Simulation summary

Within r2SCAN, Ga4Ir3La (space group P4/mmm) is found to have a formation energy of -0.6 eV/atom.

TiB2 (space group I41/amd) was studied in r2SCAN, where its formation energy equals -1.1 eV/atom. As measured, TiB2 (AlB2 type, P6/mmm) has a formation enthalpy of -323.84 kJ/mol (298 K).

Within r2SCAN, NdPt2Si2 (space group P4/nmm) is found to have a formation energy of -1.2 eV/atom.

Within r2SCAN, Al3Co2Y3 (space group Pnma) is found to have a formation energy of -0.4 eV/atom.

niobium subnitride (space group I4_1/amd) was studied in r²SCAN+rVV10, where its formation energy equals -1.0 eV/atom. In experiments on Nb2N (phase not stated), the formation enthalpy is -59.9 kcal/mol (298 K).

TiCoRbTe3 (space group P2_1/m) was studied in r²SCAN+rVV10, where its formation energy equals -0.7 eV/atom.

Ni2Co2Fe (space group P4/mmm) was studied in r2SCAN, where its formation energy equals -0.1 eV/atom.

Within HSE06, Ga4PBi3 (space group P-43m) (remark: doubtful: it includes the strain energy of another functional's geometry) is found to have a formation energy of -0.1 eV/atom.